DFT results

r2SCAN+rVV10 with HSE06 band edges gives interstitial H in AlInSb$_2$ (space group P$\bar{4}$m2) (growth conditions most conducive to defect formation) a formation energy in the +1 charge state with the Fermi level at the valence band maximum of 1.47 eV and a formation energy in the -1 charge state with the Fermi level at the valence band maximum of 2.30 eV.
r²SCAN gives GaVSi$_2$ (space group C2) a ΔE$_f$ of -0.32 eV/atom.
r²SCAN predicts that Al$_5$Ho$_3$O$_{12}$ garnet has a single-particle level of the hole polaron measured from the VBM of 2.04 eV and an E$_{ST}$(h⁺) of 0.664 eV.
HSE predicts that the (100) surface of Rb2WS4 (space group Pnma) (ending in S over Rb, from the bulk band edges) has a surface EA of 2.87 eV.
r²SCAN gives Mn$_2$Si(111) surface (space group P4/nmm) an electron work function of 4.37 eV.
r2SCAN+U gives the (111) surface of CoF2 (space group Fm-3m) (ending in F over Co, from the bulk band edges) an E$_{vac}$ − E$_{VBM}$ of 7.75 eV.
r²SCAN gives Ti$_3$Ag$_3$S$_8$ (space group R$\bar{3}$m) a worst-axis ρ$_{0λ}$ of 59.1 ×10⁻¹⁶ Ω m².
GGA-PBEsol predicts that InIr$_2$Y$_2$ (space group Immm) (remark: without LO-TO splitting) has a highest phonon wavenumber at q = 0 (without LO–TO splitting) of 194 1/cm.